First-principles data

We ran MACE-MPA-0 (machine-learned potential) on W4TaN5 [P-6m2] and found that its volume of the unit cell (Z = 1) is 100.6 Å³.
When alpha-Sn is calculated with rev-vdW-DF2, the volume of the conventional unit cell is 299.4 Å³ and the number of atoms in the cell is 8.
We ran r2SCAN+rVV10 on FrNaS [P4/nmm] and found that its volume of the conventional unit cell is 183.8 Å³ and its number of formula units Z is 2.
When TaSi2 [Cmcm] is calculated with vdW-DF-cx, the volume of the unit cell (Z = 4) is 179.2 Å³.